We ran MS2 on TaAs (P-62m, hexagonal) and found that its density of electronic states g(E) within roughly 0.2 eV on either side of the Fermi level is 0.361 states/eV per atom.